Simulation summary

Rb$_{2}$FeIF$_{6}$ (I4/mmm) | r2SCAN+U | maximum spin moment within an atomic sphere: 4.01 Bohr magnetons
CuF3 (P6322) | r2SCAN meta-GGA | V/N: 10.4 Å3/atom